Calculations on Eu1 Na1 O2 (#166) with r2SCAN+rVV10 (remark: the magnetic order is undecided) yield a total magnetic moment of 6.0 μB per formula unit. Calculations on Nb2 O8 V1 W1 (#6) with HSE (remark: another spin order may be lower) yield a total magnetic moment of 2.66 μB per formula unit. Calculations on Cs2 I6 Pb1 Sn1 (#149) with HSE yield a total magnetic moment of 0.00 μB per formula unit. Calculations on I2 V1 (#164) with r2SCANh (remark: other calculations of this phase find no net moment) yield a total magnetic moment of 3.0 μB per formula unit. With r2SCAN+D4, we obtain for F4 N2 S4 (#2) a total magnetic moment of 0.00 μB per formula unit. Calculations on Ag1 Cu2 S2 Tl1 (#12) with r2SCAN+rVV10 yield a total magnetic moment of 0.00 μB per formula unit. Calculations on CaV4O10 (Pmm2) with r2SCAN+U yield a total magnetic moment of 0.00 μB per formula unit. With r2SCAN+rVV10, we obtain for Bi1 Te2 Y2 (#129) a total magnetic moment of 0.00 μB per formula unit. Calculations on BZT (Ba3ZnTa2O9) with HSE yield a total magnetic moment of 0.00 μB per formula unit. With GGA-PBEsol, we obtain for Br1 In1 Pd5 (#123) a total magnetic moment of 0.00 μB per formula unit. Calculations on TlBa6Lu2Ta3O18 (I4/m) with r²SCAN yield a total magnetic moment of 0.00 μB per formula unit. With r²SCAN, we obtain for CrMnAl24 (C2/m) a total magnetic moment of 0.00 μB per formula unit. Calculations on Br2 Cl3 Re1 (#2) with r2SCAN+rVV10 yield a total magnetic moment of 2.00 μB per formula unit. Calculations on fct CoPt with GGA-PBEsol yield a total magnetic moment of 2.21 μB per formula unit. With GGA-PBE, we obtain for Ga1 Tb1 Zn2 (#225) (remark: another spin order may be lower) a total magnetic moment of 6.60 μB per formula unit. With HSE, we obtain for rock-salt LiCl (Fm-3m) a total magnetic moment of 0.00 μB per formula unit.